Computed values

We ran r²SCAN+rVV10 on Ba2WS5 (space group I4mm, tetragonal) (at 300 kelvin) and found that its frequency below which heat is carried in 100 nm grains (50%) is 41 cm-1 and its frequency below which heat is carried in 100 nm grains (90%) is 108 cm-1.
When BaAl(BO3)F2 (space group P-62c, hexagonal) (at 600 kelvin) is calculated with r²SCAN, the frequency below which heat is carried in 100 nm grains (50%) is 78 cm-1 and the frequency below which heat is carried in 100 nm grains (90%) is 464 cm-1.
We ran r²SCAN on ThAg2P2 (space group P-3m1) (at 300 K) and found that its frequency below which heat is carried in 100 nm grains (50%) is 59 cm-1 and its frequency below which heat is carried in 100 nm grains (90%) is 120 cm-1.
When AgIn5Te8 (space group P-42m, tetragonal) (at 300 kelvin) is calculated with r²SCAN+rVV10, the frequency below which heat is carried in 100 nm grains (50%) is 30 cm-1 and the frequency below which heat is carried in 100 nm grains (90%) is 54 cm-1.
When NiSeO3 (space group Pnma, orthorhombic) (at 300 kelvin) is calculated with r²SCAN+U, the frequency below which heat is carried in 100 nm grains (50%) is 98 cm-1 and the frequency below which heat is carried in 100 nm grains (90%) is 239 cm-1.
We ran r²SCAN+U on Ba4Mn2O7 (space group Cmce, orthorhombic) (at 600 kelvin) and found that its frequency below which heat is carried in 100 nm grains (50%) is 58 cm-1 and its frequency below which heat is carried in 100 nm grains (90%) is 222 cm-1.
We ran r²SCAN on LuCu2O4 (space group C2/c, monoclinic) (at 300 kelvin) and found that its frequency below which heat is carried in 100 nm grains (50%) is 78 cm-1 and its frequency below which heat is carried in 100 nm grains (90%) is 248 cm-1.
We ran r²SCAN on 10H-SiC (space group P3m1) (at 300 K) and found that its frequency below which heat is carried in 100 nm grains (50%) is 299 cm-1 and its frequency below which heat is carried in 100 nm grains (90%) is 463 cm-1.
When CuRhSnSe4 (space group Imma, orthorhombic) (at 600 kelvin) is calculated with r²SCAN, the frequency below which heat is carried in 100 nm grains (50%) is 43 cm-1 and the frequency below which heat is carried in 100 nm grains (90%) is 108 cm-1.
When MgAl2TeS6 (space group C2/c, monoclinic) (at 300 kelvin) is calculated with r²SCAN, the frequency below which heat is carried in 100 nm grains (50%) is 54 cm-1 and the frequency below which heat is carried in 100 nm grains (90%) is 214 cm-1.
We ran r²SCAN on MnIrS3 (space group R-3, rhombohedral) (at 600 kelvin) and found that its frequency below which heat is carried in 100 nm grains (50%) is 58 cm-1 and its frequency below which heat is carried in 100 nm grains (90%) is 142 cm-1.
When Ga2VO4 (space group Imma, orthorhombic) (at 600 kelvin) is calculated with r²SCAN+U, the frequency below which heat is carried in 100 nm grains (50%) is 102 cm-1 and the frequency below which heat is carried in 100 nm grains (90%) is 254 cm-1.
We ran r²SCAN+U+rVV10 on CsTi2Cl7 (space group P2/c) (at 600 K) and found that its frequency below which heat is carried in 100 nm grains (50%) is 35 cm-1 and its frequency below which heat is carried in 100 nm grains (90%) is 259 cm-1.
We ran r²SCAN on SrSnV2O8 (space group C2/c, monoclinic) (at 600 kelvin) and found that its frequency below which heat is carried in 100 nm grains (50%) is 70 cm-1 and its frequency below which heat is carried in 100 nm grains (90%) is 754 cm-1.
We ran r²SCAN on Ca4P6N12S (space group I-43m) (at 300 K) and found that its frequency below which heat is carried in 100 nm grains (50%) is 144 cm-1 and its frequency below which heat is carried in 100 nm grains (90%) is 500 cm-1.
We ran r²SCAN on Er2O2Se (space group P-3m1, trigonal) (at 300 kelvin) and found that its frequency below which heat is carried in 100 nm grains (50%) is 97 cm-1 and its frequency below which heat is carried in 100 nm grains (90%) is 156 cm-1.
When zincblende BeO (at 600 kelvin) is calculated with r²SCAN, the frequency below which heat is carried in 100 nm grains (50%) is 429 cm-1 and the frequency below which heat is carried in 100 nm grains (90%) is 596 cm-1.
We ran r²SCAN+rVV10 on CoV2S6 (space group C2/m) (at 600 K) and found that its frequency below which heat is carried in 100 nm grains (50%) is 88 cm-1 and its frequency below which heat is carried in 100 nm grains (90%) is 219 cm-1.
When Sr2V2O7 (space group C2/m, monoclinic) (at 300 kelvin) is calculated with r²SCAN, the frequency below which heat is carried in 100 nm grains (50%) is 61 cm-1 and the frequency below which heat is carried in 100 nm grains (90%) is 202 cm-1.
We ran r²SCAN on Sr2CaAl2P4 (space group C2/m, monoclinic) (at 300 kelvin) and found that its frequency below which heat is carried in 100 nm grains (50%) is 86 cm-1 and its frequency below which heat is carried in 100 nm grains (90%) is 228 cm-1.
We ran r²SCAN+rVV10 on LaGaSe2 (space group Pm, monoclinic) (at 600 kelvin) and found that its frequency below which heat is carried in 100 nm grains (50%) is 57 cm-1 and its frequency below which heat is carried in 100 nm grains (90%) is 117 cm-1.
We ran r²SCAN on Li2GeO3 (space group Cmc21, orthorhombic) (at 300 kelvin) and found that its frequency below which heat is carried in 100 nm grains (50%) is 102 cm-1 and its frequency below which heat is carried in 100 nm grains (90%) is 292 cm-1.
When YCr(BO3)2 (space group R-3) (at 300 K) is calculated with r²SCAN+U, the frequency below which heat is carried in 100 nm grains (50%) is 111 cm-1 and the frequency below which heat is carried in 100 nm grains (90%) is 288 cm-1.
When NiVO4 (space group C2/m, monoclinic) (at 600 kelvin) is calculated with r²SCAN+U, the frequency below which heat is carried in 100 nm grains (50%) is 101 cm-1 and the frequency below which heat is carried in 100 nm grains (90%) is 335 cm-1.
When Mg2MnTaO6 (space group P1, triclinic) (at 300 kelvin) is calculated with r²SCAN+U, the frequency below which heat is carried in 100 nm grains (50%) is 88 cm-1 and the frequency below which heat is carried in 100 nm grains (90%) is 296 cm-1.
We ran r²SCAN on Rh2O3 (space group Pbcn, orthorhombic) (at 600 kelvin) and found that its frequency below which heat is carried in 100 nm grains (50%) is 134 cm-1 and its frequency below which heat is carried in 100 nm grains (90%) is 236 cm-1.
When HfSeS (space group P21/m) (at 300 K) is calculated with r²SCAN+rVV10, the frequency below which heat is carried in 100 nm grains (50%) is 67 cm-1 and the frequency below which heat is carried in 100 nm grains (90%) is 120 cm-1.
We ran r²SCAN on paracostibite CoSbS (at 600 kelvin) and found that its frequency below which heat is carried in 100 nm grains (50%) is 81 cm-1 and its frequency below which heat is carried in 100 nm grains (90%) is 155 cm-1.
We ran r²SCAN+U on Ca2VO3 (space group P-3m1, trigonal) (at 600 kelvin) and found that its frequency below which heat is carried in 100 nm grains (50%) is 179 cm-1 and its frequency below which heat is carried in 100 nm grains (90%) is 297 cm-1.
We ran r²SCAN on BaIn(BO3)F2 (space group P63/m, hexagonal) (at 300 kelvin) and found that its frequency below which heat is carried in 100 nm grains (50%) is 65 cm-1 and its frequency below which heat is carried in 100 nm grains (90%) is 324 cm-1.
When LiCrBr4 (space group P2/m, monoclinic) (at 300 kelvin) is calculated with r²SCAN+U+rVV10, the frequency below which heat is carried in 100 nm grains (50%) is 57 cm-1 and the frequency below which heat is carried in 100 nm grains (90%) is 119 cm-1.
When LaP5 (space group P21/m, monoclinic) (at 600 kelvin) is calculated with r²SCAN, the frequency below which heat is carried in 100 nm grains (50%) is 65 cm-1 and the frequency below which heat is carried in 100 nm grains (90%) is 172 cm-1.